Simulation summary

1. AuSbTe [#15]: r2SCAN+rVV10 unit cell volume (Z = 8) 652.6 Å³, volume per atom 27.19 Å³
2. scandium gold oxide (ScAuO₃) [#65]: DFT (PBEsol) unit cell volume 254.5 Å³, number of formula units Z 4, volume per atom 12.72 Å³
3. BeZnSeTe [#25]: MACE-MPA-0 (machine-learned potential) volume of the conventional unit cell (Z = 1) 92.86 Å³
4. Fr₃K(SeO₃)₂ [#164]: r2SCAN meta-GGA volume of the unit cell 293.0 Å³, number of atoms in the cell 12, volume per atom 24.42 Å³
5. indium aluminum phosphide (InAl₂P₃) [#44]: MACE-MPA-0 (machine-learned potential) conventional cell volume 270.6 Å³, number of formula units Z 2
6. magnesium indium aluminum oxide (MgInAlO₄) [#160]: r2SCAN+rVV10 unit cell volume (hexagonal axes) 232.6 Å³, number of atoms in the cell 21
7. D022 VNi₃ [#139]: HSE06 hybrid DFT unit-cell volume 86.08 Å³, number of atoms in the cell 8
8. SrMg₂Cu intermetallic [#160]: r2SCAN+SOC unit cell volume (hexagonal axes, 12 atoms) 326.8 Å³, volume per atom 27.23 Å³
9. potassium aluminum sulfide (KAlS₂) [#119]: MACE-MPA-0 (machine-learned potential) conventional cell volume 183.9 Å³, number of atoms in the cell 8, volume per atom 22.99 Å³
10. cesium rubidium oxide (CsRbO) [#74]: r2SCAN meta-GGA conventional cell volume 798.7 Å³, number of formula units Z 8
11. Cd₂Sn₂AsP₃ [#1]: PET-OMAD-S (machine-learned potential) cell volume 205.9 Å³, number of formula units Z 1
12. Co₃Ni₄ intermetallic [#12]: r2SCAN meta-GGA volume of the unit cell (Z = 2) 148.7 Å³, volume per atom 10.62 Å³
13. barium tin sulfide (BaSn₂S₃) [#139]: DFT-LDA conventional cell volume 312.7 Å³, number of formula units Z 2
14. VMo₂Cr₃ intermetallic [#65]: r2SCAN meta-GGA conventional cell volume (Z = 2) 160.3 Å³
15. eta-AuSn4 [Ccce]: DFT (PBEsol) unit-cell volume 497.8 Å³, number of formula units Z 4
16. chromium silicide (CrSi₃) [#2]: r2SCAN meta-GGA conventional cell volume (Z = 2) 102.8 Å³, volume per atom 12.85 Å³
17. Cd₂SeTe [#156]: DFT (PBE) conventional cell volume 132.0 Å³, number of formula units Z 1
18. RaGdAgS3 [C2/m]: r2SCAN+rVV10 cell volume V (Z = 4) 614.6 Å³
19. iridium indium boride (Ir₂InB₂) [#139]: r2SCAN meta-GGA cell volume 126.3 Å³, number of formula units Z 2
20. ordered Mg₀.₂₅Zn₀.₇₅O [#8]: rigid-ion Morse (force field) unit cell volume (16 atoms) 187.8 Å³
21. MgGe₂Si₂Se₂ [#166]: HSE06+D3 volume of the unit cell (hexagonal axes) 450.0 Å³, number of atoms in the cell 21, volume per atom 21.43 Å³
22. CsRbLiGaH6 [P3m1]: DFT (PBEsol) unit cell volume (10 atoms) 147.3 Å³
23. magnesium zinc tungsten nitride (MgZn₂WN₄) [#121]: DFT-LDA conventional cell volume (Z = 2) 192.6 Å³
24. Ca₂CuO₂Cl [#166]: r2SCAN meta-GGA volume of the unit cell (hexagonal axes, Z = 3) 327.1 Å³, volume per atom 18.17 Å³
25. Sn2Si5Ge [P3m1]: r2SCAN meta-GGA conventional cell volume 190.7 Å³, number of formula units Z 1, volume per atom 23.84 Å³
26. La2NiO4 [Fmmm]: r2SCAN meta-GGA unit-cell volume 374.7 Å³, number of formula units Z 4
27. strontium copper oxide (Sr₂CuO₄) [#139]: HISS unit cell volume 178.8 Å³, number of formula units Z 2
28. Ba₃Zn₂(BO₃)₃F [#62]: r2SCAN meta-GGA cell volume (72 atoms) 1009 Å³
29. ordered Ba₀.₅Ca₀.₅O [#51]: r2SCAN meta-GGA conventional cell volume (8 atoms) 140.8 Å³
30. LuHf2B6 [R-3m]: DFT (PBEsol) unit cell volume (hexagonal axes) 271.6 Å³, number of formula units Z 3
31. Ti₃MoCo₂SiGe₂ [#6]: BEEF-vdW unit cell volume 128.5 Å³, number of atoms in the cell 9
32. W₂CoIr₃ intermetallic [#166]: DFT (PBEsol) (remark: not the ground state) conventional cell volume (hexagonal axes) 257.5 Å³, number of formula units Z 3